{"formula": "triclinic CrVO3", "sg": "No. 1", "xc": "r2SCAN+U shifted to the HSE06 gap", "long-wavelength refractive index": 2.33, "ε∞": 5.42, "refractive index at 589 nm": 2.46, "birefringence Δn at long wavelengths": 0.041, "Δn at 589 nm": 0.082, "threshold energy for direct absorption of 1 per micrometer [eV]": 2.67}